Simulation summary

compound & symmetry & theory & remark & result \\
\hline
AlGaTe$_{2}$ & P$\bar{6}$m2, hexagonal & PET-OMAD-S+D3(BJ) (machine-learned potential) & - & cell volume (8 atoms) 225.7 Å³ \\
Sb$_{2}$Te$_{3}$Zn$_{4}$ & P222$_{1}$, orthorhombic & r2SCAN+rVV10 & - & unit cell volume 532.8 Å³; number of atoms in the cell 18 \\
rhombohedral YOF & R-3m & DFT-PBE & - & unit cell volume (hexagonal axes, 18 atoms) 241.4 Å³ \\
N$_{5}$Nb$_{3}$Zr$_{2}$ & R$\bar{3}$m, rhombohedral & DFT (r2SCAN) & - & unit-cell volume (hexagonal axes, Z = 3) 336.8 Å³ \\
Na4SnO3 & Cc & DFT-PBE & - & conventional cell volume (32 atoms) 553.9 Å³ \\
Au$_{2}$PbSb & P4/mmm, tetragonal & SevenNet-l3i5 (machine-learned potential) & - & conventional cell volume 102.0 Å³; number of atoms in the cell 4 \\
MoAl6 & Cmcm & DFT (r2SCAN) & - & cell volume (28 atoms) 465.1 Å³ \\
W & Im$\bar{3}$m, cubic & DFT (r2SCAN) & - & cell volume 31.94 Å³; number of atoms in the cell 2 \\
HfIn$_{6}$Rh$_{4}$Sc$_{5}$ & Amm2, orthorhombic & DFT-PBEsol & - & cell volume (Z = 2) 614.9 Å³ \\
lonsdaleite-type Sn & - & DFT-PBEsol & - & volume of the conventional unit cell (4 atoms) 139.3 Å³ \\
Bi$_{2}$Ga$_{2}$In$_{3}$P$_{3}$ & R3m, rhombohedral & DFT-PBEsol & - & cell volume (hexagonal axes) 811.2 Å³; number of formula units Z 3 \\
TiNi6Al & Fm-3m & DFT (r2SCAN) & - & conventional cell volume (32 atoms) 356.8 Å³ \\
Nb$_{3}$Si$_{2}$ & P4/mbm, tetragonal & DFT (r2SCAN) & - & unit cell volume (Z = 2) 158.5 Å³ \\
NbSi$_{4}$W$_{2}$Zr & Pm, monoclinic & DFT (r2SCAN) & - & conventional cell volume 244.1 Å³; number of atoms in the cell 16 \\
SrMoC & P-3m1 & DFT (r2SCAN) & - & cell volume (Z = 2) 115.3 Å³ \\
Al$_{2}$SnY$_{5}$ & I4/mcm, tetragonal & r2SCAN+rVV10 & - & unit cell volume 869.4 Å³; number of formula units Z 4 \\
InNaS$_{2}$ & R$\bar{3}$m, rhombohedral & MACE-MPA-0 (machine-learned potential) & - & unit cell volume (hexagonal axes, Z = 3) 258.1 Å³ \\
Hf2(CN2)N2 & P-3m1 & r2SCANh & - & conventional cell volume 85.75 Å³; number of atoms in the cell 7 \\
As$_{4}$SeTh$_{5}$ & I4/m, tetragonal & DFT-PBEsol & - & unit-cell volume 521.6 Å³; number of formula units Z 2 \\
Li$_{2}$O$_{5}$Si$_{2}$ & Ccc2, orthorhombic & DFT-PBEsol & - & volume of the unit cell 410.7 Å³; number of atoms in the cell 36 \\
CdCsNaS$_{2}$ & P3m1, trigonal & DFT (r2SCAN) & - & conventional cell volume (Z = 1) 143.0 Å³; volume per atom 28.59 Å³ \\
CuGa$_{15}$Ni$_{16}$ & Fm$\bar{3}$m, cubic & DFT (r2SCAN) & - & cell volume 1517 Å³; number of formula units Z 4 \\
NNb & P6$_{3}$mc, hexagonal & DFT (r2SCAN) & - & volume of the unit cell (4 atoms) 52.48 Å³ \\
Br$_{5}$CsK$_{4}$ & Immm, orthorhombic & r2SCAN+rVV10 & - & unit cell volume (20 atoms) 751.2 Å³ \\
O$_{7}$Si$_{2}$Tl$_{2}$ & C2/m, monoclinic & DFT (r2SCAN) & - & volume of the unit cell (Z = 2) 281.8 Å³ \\
KBaAs & F-43m & mBEEF & - & volume of the conventional unit cell 477.8 Å³; number of atoms in the cell 12; volume per atom 39.82 Å³ \\
GeHfO$_{8}$SiTi & I$\bar{4}$m2, tetragonal & DFT-PBEsol & - & unit cell volume 259.9 Å³; number of formula units Z 2; volume per atom 10.83 Å³ \\
IrRuSnTi & I$\bar{4}$m2, tetragonal & hybrid DFT (HSE06) & - & unit cell volume (Z = 2) 123.1 Å³ \\
Th7In9 & Amm2 & DFT-PBE & - & volume of the conventional unit cell (32 atoms) 908.8 Å³; volume per atom 28.40 Å³ \\
Hf2VTiN4 & I4/mmm & PET-OMat-S (machine-learned potential) & not the ground state & unit cell volume 170.8 Å³; number of formula units Z 2 \\
InAl5PAs5 & Pmm2 & DFT (r2SCAN) & - & cell volume (Z = 1) 279.5 Å³ \\
Cu2PtNiAl4 & Pmmm & r2SCAN+rVV10 & - & cell volume V 103.4 Å³; number of atoms in the cell 8; volume per atom 12.92 Å³ \\